Calculated properties

Calculations on Ag3Sn (Pm-3m) with WC (remark: doubtful) yield a density of states within about 0.2 eV of the Fermi energy of 0.287 states/eV per atom.

Calculations on trigonal Al1 C2 W1 (P3m1, #156) with r2SCAN yield a density of states within about 0.2 eV of the Fermi energy of 0.419 states/eV per atom, a mean Fermi velocity ⟨v_F⟩ of 3.201 10⁵ m/s, a direction-averaged Drude plasma frequency of 3.382 eV, an unscreened plasma energy in the basal plane of 3.283 eV, a c-axis unscreened plasma energy of 3.574 eV and a ρ × λ (directional average) of 15.84 10⁻¹⁶ Ω m².

Calculations on rhombohedral Ge1 Mo1 W1 (R3m, #160) with PBEsol yield a density of states within about 0.2 eV of the Fermi energy of 0.577 states/eV per atom, a mean Fermi velocity ⟨v_F⟩ of 3.414 10⁵ m/s, a VRH shear modulus G of 47.70 GPa, an isotropic Young's modulus in the Voigt–Reuss–Hill (VRH) scheme of 132.8 GPa, a second-order elastic constant C11 of 276.9 GPa and a second-order elastic constant C12 of 139.7 GPa.

With r2SCAN, we obtain for D022 TiAl3 (I4/mmm) a density of states within about 0.2 eV of the Fermi energy of 0.403 states/eV per atom, a mean Fermi velocity ⟨v_F⟩ of 5.009 10⁵ m/s, a ρ × λ (directional average) of 14.39 10⁻¹⁶ Ω m² and an in-plane ρ_0 × λ (⊥ c) of 14.04 10⁻¹⁶ Ω m².

Calculations on tetragonal Ge2 Rh2 Sr1 (I4/mmm, #139) with r2SCAN yield a density of states within about 0.2 eV of the Fermi energy of 0.273 states/eV per atom.

With TPSS, we obtain for Sr2PdS3 (Immm) a density of states within about 0.2 eV of the Fermi energy of 0.326 states/eV per atom.

Calculations on cubic Pd3 Sc1 (Pm-3m, #221) (on the lattice of YPd3) with WC yield a density of states within about 0.2 eV of the Fermi energy of 0.747 states/eV per atom and a mean Fermi velocity ⟨v_F⟩ of 3.430 10⁵ m/s.

Calculations on ZrVC2 (P4/mmm) (on the lattice of TiVC2) with MS2 yield a density of states within about 0.2 eV of the Fermi energy of 0.357 states/eV per atom and a mean Fermi velocity ⟨v_F⟩ of 4.924 10⁵ m/s.

Calculations on a (100) film of As1 Ta1 (about 9 Å thick, with P for the outermost As) with PBE yield a density of states within about 0.2 eV of the Fermi energy of 0.567 states/eV per atom.

Calculations on HfNbCN (P3m1) with LDA yield a density of states within about 0.2 eV of the Fermi energy of 0.176 states/eV per atom and a mean Fermi velocity ⟨v_F⟩ of 4.818 10⁵ m/s.

Calculations on hexagonal Ag1 Al2 Ti1 (P-6m2, #187) with PBE yield a density of states within about 0.2 eV of the Fermi energy of 0.463 states/eV per atom and a mean Fermi velocity ⟨v_F⟩ of 3.943 10⁵ m/s.

Calculations on TiVB2 (P4/mmm) (on the lattice of TiVC2) with PBEsol yield a density of states within about 0.2 eV of the Fermi energy of 0.336 states/eV per atom, a mean Fermi velocity ⟨v_F⟩ of 6.393 10⁵ m/s, a direction-averaged Drude plasma frequency of 6.414 eV, an unscreened plasma energy in the basal plane of 6.380 eV, a c-axis unscreened plasma energy of 6.482 eV and a ρ × λ (directional average) of 7.941 10⁻¹⁶ Ω m².